Sc3Fe2RhGe3 in Amm2, #38 / r2SCAN / log moment slope with log volume 1.13 / hydrostatic bulk modulus 115 GPa
Gd2ZrO5 in Cmcm, #63, for T = 600 K / r2SCAN / lattice thermal conductivity (a) 4.8 W/(m K) / lattice thermal conductivity (b) 3.3 W/(m K) / lattice thermal conductivity (c) 5.2 W/(m K)
orthorhombic Cu3Sn(100) deposited on fcc Pt(111) / r²SCAN+rVV10 / work of separation 4.02 J/m² / shortest distance across 2.62 Å / contact potential -1.11 eV
KCuGa2Cl8 in P-3, #147 / r²SCAN+rVV10 / mean Bader charge (K) 0.90 e / mean Bader charge (Cu) 0.73 e / mean Bader charge (Ga) 1.63 e / mean Bader charge (Cl) -0.61 e
CaY2Se4 in Pnma, #62 / r²SCAN+rVV10 / distance to the next valence band 0.16 eV
trigonal HfS2(0001)/orthorhombic AlInN2(010) [wurtzite (10-10)] heterojunction / r²SCAN+rVV10 with HSE06 band edges / valence offset (film less substrate) -0.66 eV / conduction offset (film less substrate) -1.33 eV
RuNiGaMg in Pmmm / HSE06 / volume 13 Å³/atom
Au8In3Ga2 in C2/m, #12 / r2SCAN / states at Fermi level with spin-orbit coupling 0.31 per eV per atom
amorphous Hf85La15 oxide / r²SCAN+rVV10 (remark: a learned potential made the glass) / density 8.938 g/cm³ / Young's modulus 141.622 GPa / mean coordination of the cations 6.495 / mean bond length 2.173 Å / formation energy -3.750 eV/atom
BeZnGe2P2As2 in P1, #1 / MS-PBEl / hole mass (harmonic mean over directions) 0.230 m_e / energy of mixing from BeGePAs and ZnGePAs in the Cc structure 10.29 meV/atom
Cs2MgMnH6 in P-3m1 / r²SCAN shifted to the HSE06 gap / refractive index at long wavelengths 1.77 / electronic permittivity 3.12 / refractive index at 589 nm 1.82 / birefringence at long wavelengths 0.055 / birefringence at 589 nm 0.074 / onset of direct absorption at 1 per μm 3.13 eV
Tl3VS4 in I-43m, #217 / r²SCAN and r²SCAN+rVV10 / static dielectric constant 19
monoclinic HfO2 in P2_1/c, #14 / PBE0 / electronic permittivity 4.25 / lowest optical vibration at Γ 112 cm⁻¹ / highest vibration at Γ, with the longitudinal shift 810 cm⁻¹; vs experiment: HfO2 (phase not stated): electronic permittivity 4 (from refractive index squared)
Mg2Sn in P6_3/mmc, #194, at the lattice parameters of Mg2Ga / TM (remark: doubtful) / density of states within about 0.2 eV of the Fermi level 0.364 states/eV per atom
Ca2FeRuB2 in P-4m2, #115 / r²SCAN + spin-orbit coupling / orbital moments (spins along a, Fe) 0.049 μB / orbital moments (spins along a, Ru) 0.015 μB
ordered Hg0.375Zn0.625S0.625Se0.375 in P3m1, #156, -1% (0001) biaxial strain / r2SCAN / lattice constant a 3.951 Å / lattice constant c 26.89 Å / density 6.054 g/cm³ / mean distance to the nearest neighbour 2.408 Å / shortest distance from Zn to its first shell of neighbours 2.316 Å / longest distance from Zn to its first shell of neighbours 2.444 Å
Rb2PuF6 in P-3m1 / r2SCAN / net magnetic moment 0.4 μB/atom
ordered Sn0.5Ge0.5S0.5Se1.5 in P2_1/m, #11, free-standing 2D crystal, 1L / HSE12s (remark: doubtful: differences from other cells or methods may come from unequal k-meshes, smearings or other settings) / calculated band gap 1.0 eV
CdP2 in I4_122, #98, H in an interstitial position (H(i)), at the chemical potential limit most favorable to the defect / r²SCAN with HSE06 band edges (remark: further charges may be stable) / formation energy with Fermi level in mid gap 1.18 eV
BaMg2PtAl in P4/mmm, #123 / r2SCAN / interband ε2 (0.5 eV) 15 / interband ε2 (0.75 eV) 11 / interband ε2 (1 eV) 15 / interband ε2 (1.25 eV) 15 / interband ε2 (1.5 eV) 16 / interband ε2 (2 eV) 18
RbYO2 in R-3m, #166, Mg-on-Y substitution (Mg(Y)) / r²SCAN with HSE06 band edges / zero phonon line (electron capture at charge 0) 3.91 eV / relaxation energy (electron capture at charge 0) 1.24 eV / mean phonon energy (electron capture at charge 0) 46 meV / lower bound on the Huang Rhys factor (electron capture at charge 0) 27.0 / classical barrier to nonradiative capture (electron capture at charge 0) 1.43 eV / emission peak if radiative (electron capture at charge 0) 2.66 eV
Sr3Al2As4 in C2/c, Sr vacancy, site 8f at 0.12 0.37 0.54 / HSE06 / transition level above valence band (-1/-2) 0.08 eV / transition level below conduction band (-1/-2) 1.69 eV
InAl(BO3)2 in R-3, (10-14) surface / r2SCAN / surface energy 1.0 J/m2
Cu3GeF8 in C222 / r²SCAN+U / nearest neighbours (Ge–F) 1.80 Å / nearest neighbours (Cu–F) 1.90 Å
Na2AgSb in Cmcm, #63 / r2SCAN / density 4.38 g/cm³ / energy above competing phases -35 meV/atom / cohesive energy 2.34 eV/atom
Sc2ZnGa5 in Pbam, #55 / r2SCAN / volume 17 Å³/atom
Ag4CuI5 in C2/m, #12 / r²SCAN+rVV10 / density 6.08 g/cm³ / energy above competing phases 11 meV/atom / cohesive energy 2.65 eV/atom; vs experiment: Ag4CuI5 (miersite, F-43m): density 5.64 g/cm³
AgSn2Bi in P4/mmm / r²SCAN+rVV10 / field gradient Vzz (Sn) 1.16 ×10²¹ V/m² / field gradient's asymmetry (Sn) 0.00 / field gradient Vzz (Bi) 13.7 ×10²¹ V/m² / field gradient's asymmetry (Bi) 0.00 / quadrupole coupling size (Bi) 140 MHz / highest NQR line (Bi) 23.4 MHz
Cs2Bi2PuS6 in C2/m, #12 / r²SCAN+rVV10 / energy above hull 2 meV/atom / cohesive energy 3.80 eV/atom / density 5.31 g/cm³ / formation energy with spin-orbit coupling -1.126 eV/atom
Ba2IrBiO6 in P-1, #2 / SevenNet-l3i5 (machine-learned potential) / lowest optical phonon at the zone centre (negative if imaginary) 51.80 cm⁻¹
CaSc2Pd4Ga in R-3m / r2SCAN / field gradient's asymmetry (Ga) 0.00 / quadrupole coupling size (Ga) 13.3 MHz / highest NQR line (Ga) 6.65 MHz
perovskite KZnF3, at 15 GPa / HSE06+BSE / binding energy of the lowest direct exciton 1.742 eV / energy of the lowest bright exciton 8.130 eV / refractive index at 589 nm with excitons 1.565; vs experiment: KZnF3 (Pm-3m) at ambient pressure: refractive index 1.53 (at 589 nm)